Simulation summary

ordered AlP₀.₅Sb₀.₅ in Pm, no. 6 was studied in DFT-PBE, where its volume of the conventional unit cell (12 atoms) equals 301.1 Å³.
Within DFT-PBEsol, ZnNi₂Mg₃Ac₃ in P6̄2m, no. 189 is found to have a volume of the conventional unit cell of 216.1 Å³ and a number of formula units Z of 1.
Within PET-OMAD-S (machine-learned potential), ZnCdS₂ in I4̄2d, no. 122 is found to have a volume of the conventional unit cell of 348.7 Å³ and a number of formula units Z of 4.
cubic Laves phase Co₂Zr was studied in optB86b-vdW, where its volume of the conventional unit cell equals 320.6 Å³, its number of formula units Z equals 8 and its volume per atom equals 13.36 Å³.
Within DFT (r2SCAN), PbCsI₂Br in Pnma, no. 62 is found to have a volume of the conventional unit cell of 920.2 Å³ and a number of atoms in the cell of 20.
Ti2Ir3O10 in Cmmm was studied in DFT (r2SCAN), where its volume of the conventional unit cell (Z = 4) equals 633.6 Å³.
SrBaSi₂N₄ in Pbcm, no. 57 was studied in r²SCAN+rVV10, where its volume of the conventional unit cell equals 458.9 Å³, its number of formula units Z equals 4 and its volume per atom equals 14.34 Å³.
Ti₅Sr₄P₂O₉ in P4/mbm, no. 127 was studied in DFT (r2SCAN), where its volume of the conventional unit cell (40 atoms) equals 548.0 Å³ and its volume per atom equals 13.70 Å³.
Within DFT (r2SCAN), Pt₈Y in I4/mmm, no. 139 is found to have a volume of the conventional unit cell of 290.5 Å³ and a number of atoms in the cell of 18.
LuScH2O2Se2 in Pm was studied in hybrid DFT (HSE06), where its volume of the conventional unit cell equals 121.9 Å³, its number of atoms in the cell equals 8 and its volume per atom equals 15.24 Å³.
Within DFT (r2SCAN), Au₈Nb₃Ta in Immm, no. 71 is found to have a volume of the conventional unit cell of 412.3 Å³ and a number of formula units Z of 2.
Within DFT (r2SCAN), Zn₃O₂H₂F₄ in Pnnm, no. 58 is found to have a volume of the conventional unit cell of 218.2 Å³ and a number of formula units Z of 2.
Fe₁₃Ba₂O₂₂ in Cmce, no. 64 was studied in r²SCAN+rVV10, where its volume of the conventional unit cell (148 atoms) equals 1628 Å³ and its volume per atom equals 11.00 Å³.
Within DFT-PBE, AlMnCu₂ Heusler alloy in Fm3̄m, no. 225 is found to have a volume of the conventional unit cell of 208.6 Å³, a number of formula units Z of 4 and a volume per atom of 13.04 Å³.
Within DFT (r2SCAN), wurtzite GaP in P63mc is found to have a volume of the conventional unit cell (4 atoms) of 81.02 Å³.
Within DFT (LDA), In2AlGaP2Sb2 in Cm is found to have a volume of the conventional unit cell of 423.7 Å³, a number of formula units Z of 2 and a volume per atom of 26.48 Å³.
Within DFT (LDA), Li4RhH4 in I4/m is found to have a volume of the conventional unit cell (Z = 2) of 151.3 Å³.
Within PET-OMat-S (machine-learned potential), CuSrSb in F4̄3m, no. 216 is found to have a volume of the conventional unit cell of 314.5 Å³ and a number of formula units Z of 4.
Within PET-OMAD-S (machine-learned potential), CuZr₄ in C2/m, no. 12 is found to have a volume of the conventional unit cell (10 atoms) of 201.1 Å³ and a volume per atom of 20.11 Å³.
SnInI₃ in Cmcm, no. 63 was studied in DFT (r2SCAN), where its volume of the conventional unit cell (20 atoms) equals 809.8 Å³ and its volume per atom equals 40.49 Å³.
Within DFT (r2SCAN), Be₂Hf in P6/mmm, no. 191 is found to have a volume of the conventional unit cell of 39.18 Å³, a number of atoms in the cell of 3 and a volume per atom of 13.06 Å³.
LaNi3 in R-3m was studied in DFT (r2SCAN), where its volume of the conventional unit cell (hexagonal axes, Z = 9) equals 541.1 Å³ and its volume per atom equals 15.03 Å³.
Within revPBE, blue gold (In₂Au) is found to have a volume of the conventional unit cell (Z = 4) of 308.0 Å³.
VCu₂AgSe₄ in P4̄2m, no. 111 was studied in r²SCAN+rVV10, where its volume of the conventional unit cell (8 atoms) equals 185.9 Å³.
Within BEEF-vdW, AgLaSb in P6₃/mmc, no. 194 is found to have a volume of the conventional unit cell (12 atoms) of 334.9 Å³ and a volume per atom of 27.91 Å³.
Sn₄In₇Zn₄MoP₁₅Cl in P1, no. 1 was studied in r²SCANh, where its volume of the conventional unit cell (Z = 1) equals 763.8 Å³.
Within DFT (r2SCAN), CaAuNiGe2 in I-4m2 is found to have a volume of the conventional unit cell (10 atoms) of 183.9 Å³.
ScTlS₂ in P3̄m1, no. 164 was studied in r²SCAN+rVV10, where its volume of the conventional unit cell equals 92.56 Å³ and its number of atoms in the cell equals 4.
Ga₃PtBa in I4mm, no. 107 was studied in DFT (r2SCAN), where its volume of the conventional unit cell (10 atoms) equals 218.3 Å³ and its volume per atom equals 21.83 Å³.
Within hybrid DFT (HSE06), Zn2Sn2SbP3 in C2 is found to have a volume of the conventional unit cell of 395.8 Å³ and a number of atoms in the cell of 16.
Within DFT (r2SCAN), Ru₇Rh in Fm3̄m, no. 225 is found to have a volume of the conventional unit cell (32 atoms) of 433.9 Å³.
TaTiC₂ in R3̄m, no. 166 was studied in DFT-PBE, where its volume of the conventional unit cell (hexagonal axes) equals 257.3 Å³ and its number of atoms in the cell equals 24.